Calculated properties

r2SCAN+rVV10 gives TlMgAlCl6 (P312, trigonal) an electron effective mass mn* (density of states) of 2.0 m0, a conduction-band effective DOS at room temperature of 7e+19 cm^-3, an energy of the next conduction band above the lowest one of 0.38 eV, a hole eff. mass of 0.83 m0, an effective hole mass for density of states calculations of 1.6 m0 and an effective density of states in the valence band at room temperature of 5e+19 cm^-3.
r2SCAN predicts that InGaS3 (P61, hexagonal) has a V/N of 23.9 Å3/atom.
r2SCAN+D3(BJ) predicts that NbO (Pm-3m, cubic) (+3% biaxial strain in the (110) plane, other dimensions held) has a density of states N(E) averaged over approximately EF ± 0.2 eV of 0.361 states/eV per atom, an E_strained − E_unstrained of 40.13 meV/atom and an average of the two in-plane principal stresses (tension taken as positive) of 16.21 GPa.
HSE06 predicts that LiAgPd2F6 (R3) has a computed smallest direct band-gap energy Eg,dir of 3.74 eV.